{"formula": "LiNbO3-type ZnSnO3", "sg": "R3c", "case": "Zn vacancy, in the growth that favours it most", "xc": "r2SCAN with HSE06 band edges", "remark": "further charges may be stable", "formation energy with Fermi level in mid gap [eV]": 3.71}
{"formula": "cubic perovskite BZO", "case": "Dy_Ba, growth conditions giving the lowest defect formation energy", "xc": "r2SCAN with HSE06 band edges", "remark": "further charges may be stable", "formation energy with Fermi level in mid gap [eV]": -0.31}
{"formula": "Pb₂BO₃Br", "sg": "P321", "case": "Oᵢ, growth conditions giving the lowest defect formation energy", "xc": "r2SCAN with HSE06 band edges", "remark": "further charges may be stable", "formation energy with Fermi level in mid gap [eV]": 0.94}
{"formula": "melilite-type strontium zinc silicate", "case": "Hᵢ, growth conditions giving the lowest defect formation energy", "xc": "r2SCAN with HSE06 band edges", "formation energy with Fermi level in mid gap [eV]": 1.26}
{"formula": "CaMg(AsO4)F", "sg": "C2/c", "case": "Li on Mg's site, in the growth that favours it most", "xc": "r2SCAN with HSE06 band edges", "remark": "further charges may be stable", "formation energy with Fermi level in mid gap [eV]": 0.45}
{"formula": "Ge₂ON₂", "sg": "Cmc2₁", "case": "Hᵢ, growth conditions giving the lowest defect formation energy", "xc": "r2SCAN with HSE06 band edges", "formation energy with Fermi level in mid gap [eV]": 0.41}
{"formula": "copper vanadium selenide", "sg": "P-43m", "case": "Mo_V, growth conditions giving the lowest defect formation energy", "xc": "r2SCAN with HSE06 band edges", "remark": "further charges may be stable", "formation energy with Fermi level in mid gap [eV]": 0.18}
{"formula": "IrRhTi₂As₂", "sg": "Pm", "case": "O_As, 1a site, fractional coordinates 0.37, 0, 0.12, growth limit where the defect forms most readily", "xc": "r2SCAN with HSE06 band edges", "remark": "further charges may be stable", "formation energy with Fermi level in mid gap [eV]": 4.91}